Simulation summary

* Ta<sub>3</sub>Ni<sub>2</sub>Pt<sub>3</sub> [Immm, orthorhombic]: r2SCAN (remark: metallic, and in good metals electrons carry most of the heat) K/G 2.78, P-wave velocity V<sub>P</sub> 4.66 km s⁻¹, shear wave velocity 2.30 km s⁻¹, mean sound velocity v<sub>m</sub> 2.58 km s⁻¹, θ<sub>Debye</sub> 313 K, lower limit of lattice thermal conductivity 0.86 W/(m·K)